- FeB2 (iron diboride) (R-3m, no. 166): DFT-r2SCAN calculated electronic band gap 0.00 eV
- Sc5Si2Sb2 (Cmce, no. 64): DFT-r2SCAN maximum ρλ over the transport axes 48.7 ×10⁻¹⁶ Ω m²